{"formula": "Ba2Sb", "sg": "I4/mmm", "xc": "hybrid DFT (HSE06)", "volume of the conventional unit cell (12 atoms) [Å³]": 525.5}
{"formula": "Mg2VMoO6", "sg": "R3", "xc": "DFT (r2SCAN)", "unit-cell volume (hexagonal axes, 30 atoms) [Å³]": 309.9}